Crystal, Symmetry, Theory, Average net Bader charge per Ra atom [e], Average net Bader charge per La atom [e], Average net Bader charge per Br atom [e]
RaLa2Br8, C2/m, r2SCAN+rVV10, 1.65, 2.03, -0.71